Experimentally, Al on AlN has a Schottky barrier for electrons of 1.76 eV (film). At the r²SCAN+rVV10 with HSE06 band edges level, Al(001) deposited on AlN(11−20) (wurtzite type) shows an electron barrier of 2.27 eV.

At the r²SCAN+rVV10 with HSE06 band edges level, α2-Ti3Al(0001)/cubic NaBr(100) (remark: this method failed a lab check: a barrier's change between two metals on one substrate) shows an electron barrier of 0.883 eV and a hole barrier of 4.45 eV.

According to r²SCAN+rVV10 with HSE06 band edges, P-3m1 Ni2In3(10-10) on I41/a BaAu2O4(110) (remark: this method failed a lab check: a barrier's change between two metals on one substrate) has an electron barrier of 0.76 eV and a hole barrier of 2.24 eV.

According to r²SCAN+rVV10 with HSE06 band edges, orthorhombic ScGe2(010)/orthorhombic Bi2TeO6(010) (remark: this method failed a lab check: a barrier's change between two metals on one substrate) has an electron barrier of 0.682 eV and a hole barrier of 2.28 eV.

According to r²SCAN+rVV10 with HSE06 band edges, Sb(0001) deposited on GaN(11−20) (wurtzite type) has an electron barrier of 1.45 eV.

At the r²SCAN with HSE06 band edges level, CaGe on ZnSe(001) (remark: this method failed its lab check) shows an electron barrier of 0.35 eV and a hole barrier of 1.94 eV.

Experimentally, HfSi on Si has a Schottky barrier for electrons of 0.53 eV (n-type, highest reported value). According to r²SCAN with HSE06 band edges, HfSi on Si(110) (remark: this method failed its lab check) has an electron barrier of 0.34 eV and a hole barrier of 0.78 eV.

At the r²SCAN+rVV10 with HSE06 band edges level, I41/amd YSi2(001) on Fm-3m Li2S(110), fit 2 (remark: this method failed a lab check: a barrier's change between two metals on one substrate) shows an electron barrier of 1.53 eV and a hole barrier of 2.79 eV.

At the r²SCAN with HSE06 band edges level, Hf2Pd/AlN(10-10) (remark: this method failed its lab check) shows an electron barrier of 2.66 eV and a hole barrier of 2.95 eV.

At the r²SCAN with HSE06 band edges level, Pd5B2/AlGaN2(0001) (remark: this method failed its lab check) shows an electron barrier of 2.07 eV and a hole barrier of 2.12 eV.

According to r²SCAN+rVV10 with HSE06 band edges, hexagonal NbN(10-10)/SiC(110) [F-43m] (remark: this method failed a lab check: a barrier's change between two metals on one substrate) has an electron barrier of 1.08 eV and a hole barrier of 1.15 eV.

According to r²SCAN+rVV10 with HSE06 band edges, Cd(0001) on YVO4(110) (zircon structure) has an electron barrier of 0.303 eV.

According to r²SCAN+rVV10 with HSE06 band edges, α-Al(111)/cubic YN(100) (remark: this method failed a lab check: a barrier's change between two metals on one substrate) has an electron barrier of -0.25 eV and a hole barrier of 1.32 eV.

According to r²SCAN with HSE06 band edges, Pt2Ga3/4H-SiC(000-1) (remark: this method failed its lab check) has an electron barrier of 1.29 eV and a hole barrier of 1.84 eV.

At the r²SCAN+rVV10 with HSE06 band edges level, P63/mmc La(0001) on I-42d AgInTe2(001) (remark: this method failed a lab check: a barrier's change between two metals on one substrate) shows an electron barrier of 0.115 eV and a hole barrier of 0.682 eV.

According to r²SCAN with HSE06 band edges, Ta2Si/α-Ga2O3(0001) (remark: this method failed its lab check) has an electron barrier of 0.34 eV and a hole barrier of 4.28 eV.